Within DFT-PBE, L10 NiFe (space group P4/mmm) is found to have a unit cell volume (Z = 1) of 22.71 Å³. Hf2InN (space group R3m) was studied in DFT-PBEsol, where its unit cell volume (hexagonal axes) equals 197.2 Å³ and its number of formula units Z equals 3. Ca4MnFe3O10 (space group P21/c) was studied in r2SCAN+U, where its unit cell volume (Z = 2) equals 445.7 Å³. Within DFT-r2SCAN, ZrFeNi2Pd2 (space group Imm2) is found to have a unit cell volume of 173.8 Å³, a number of formula units Z of 2 and a volume per atom of 14.49 Å³. Within DFT-PBEsol, Y2Ir2Cu (space group Immm) is found to have a unit cell volume of 190.4 Å³ and a number of formula units Z of 2. Within GFN1-xTB (tight binding), WMo3S4Se4 (space group P3m1) (remark: doubtful: it relaxed to a cell whose proportions differ from the given one's by over 8%) is found to have a unit cell volume of 223.1 Å³, a number of formula units Z of 1 and a volume per atom of 18.59 Å³. Within DFT-PBEsol, Hf2Ge (space group I4/mcm) is found to have a unit cell volume of 224.8 Å³ and a number of formula units Z of 4. Within DFT-PBEsol, WNbC (space group R3m) is found to have a unit cell volume (hexagonal axes) of 117.0 Å³, a number of formula units Z of 3 and a volume per atom of 13.00 Å³. Hf4CrFe3 (space group P4/mmm) was studied in DFT-PBEsol, where its unit cell volume (8 atoms) equals 122.4 Å³. Within DFT-PBE, CuGaS2 (copper thiogallate) (space group Pna21) is found to have a unit cell volume (16 atoms) of 307.0 Å³ and a volume per atom of 19.19 Å³. Ti8Ni2CuAg (space group I4/mmm) was studied in DFT-r2SCAN, where its unit cell volume (24 atoms) equals 367.9 Å³ and its volume per atom equals 15.33 Å³. Within MACE-MPA-0 (machine-learned potential), chalcopyrite magnesium silicon diphosphide is found to have a unit cell volume (16 atoms) of 338.4 Å³ and a volume per atom of 21.15 Å³.